Computed values

At the r²SCAN+rVV10 level, Cu5InTe4 (P1, No. 1) shows a volume of the unit cell of 1846 Å³ and a number of atoms in the cell of 80.
According to vdW-DF-cx, InGaZnO4 (R3m, No. 160) has a volume of the unit cell (hexagonal axes, Z = 3) of 251.8 Å³ and a volume per atom of 11.99 Å³.
At the r²SCAN level, BaAuPb (P63/mmc) shows a volume of the unit cell (Z = 2) of 197.7 Å³.
At the r²SCAN level, PtCu (P4/mmm, No. 123) shows a volume of the unit cell (Z = 1) of 26.96 Å³ and a volume per atom of 13.48 Å³.
At the r²SCAN level, Ca2Ir4GaGe3 (P-4m2) shows a volume of the unit cell (10 atoms) of 179.3 Å³ and a volume per atom of 17.93 Å³.
According to SCAN, Nb has a volume of the unit cell (2 atoms) of 35.84 Å³.
At the MACE-MPA-0 (machine-learned potential) level, Sc2SSe2 (P-6m2, No. 187) shows a volume of the unit cell of 127.3 Å³, a number of formula units Z of 1 and a volume per atom of 25.45 Å³.
At the PBE+D3 level, FePS3 (C2/m, No. 12) (remark: D3 may have made this false) shows a volume of the unit cell of 378.4 Å³ and a number of atoms in the cell of 20.
At the PET-OMat-S (machine-learned potential) level, NaCu3Se2 (R-3m, No. 166) shows a volume of the unit cell (hexagonal axes, 18 atoms) of 330.0 Å³.
According to LDA, AlSCl (P3m1, No. 156) has a volume of the unit cell of 65.73 Å³, a number of formula units Z of 1 and a volume per atom of 21.91 Å³.
At the r²SCAN level, Sr2FeRuO6 (Fm-3m, No. 225) shows a volume of the unit cell of 485.5 Å³ and a number of formula units Z of 4.
According to r²SCAN, NbV2C (Cmcm, No. 63) has a volume of the unit cell of 189.5 Å³, a number of atoms in the cell of 16 and a volume per atom of 11.84 Å³.
According to r²SCAN, K7Ti7SbTe13 (P1, No. 1) has a volume of the unit cell of 851.2 Å³ and a number of atoms in the cell of 28.
At the r²SCAN level, PbCdOCl2 (P2_1/c, No. 14) shows a volume of the unit cell (Z = 4) of 459.0 Å³.
At the r²SCAN level, ScWCr4 (F-43m, No. 216) shows a volume of the unit cell (Z = 4) of 326.4 Å³.
According to r²SCAN+rVV10, rock-salt EuTe (Fm-3m) has a volume of the unit cell of 275.4 Å³ and a number of formula units Z of 4.
According to r²SCAN+rVV10, Sc3RhS6 (F222) has a volume of the unit cell of 1603 Å³ and a number of formula units Z of 8.
According to PBE, PdAuSn2 (P-3m1, No. 164) has a volume of the unit cell of 88.13 Å³, a number of formula units Z of 1 and a volume per atom of 22.03 Å³.
At the r²SCAN+rVV10 level, C13H12Cl2O5 (P2_1, No. 4) shows a volume of the unit cell (64 atoms) of 627.8 Å³.
At the rigid-ion Morse (force field) level, BaSrTi2O6 (R3m) (remark: doubtful) shows a volume of the unit cell (hexagonal axes) of 373.9 Å³, a number of atoms in the cell of 30 and a volume per atom of 12.46 Å³.
At the PBEsol level, BaPbZr2O6 (R3, No. 146) shows a volume of the unit cell (hexagonal axes) of 468.6 Å³ and a number of formula units Z of 3.
According to MS1, Sr4SnP (P4/mmm, No. 123) has a volume of the unit cell (Z = 1) of 225.3 Å³.
At the r²SCAN level, Hf2Ni3Pd3 (P3m1, No. 156) shows a volume of the unit cell of 228.6 Å³ and a number of atoms in the cell of 16.
According to LDA, MgLaPd2Ge (I-4m2, No. 119) has a volume of the unit cell of 193.3 Å³ and a number of atoms in the cell of 10.